1. Zr$_2$Ni in I4/mcm: PBEsol resistivity times mean free path, ρλ (along c) 12.87 10⁻¹⁶ Ω m²
2. WB$_2$ in R$\bar{3}$m: PBEsol resistivity times mean free path, ρλ (along c) 6.419 10⁻¹⁶ Ω m²
3. delta-Al$_3$Ni$_2$, uniaxial strain ε = +2% along [0001]: PBEsol resistivity times mean free path, ρλ (along c) 19.63 10⁻¹⁶ Ω m², uniaxial stress, positive in tension 5.398 GPa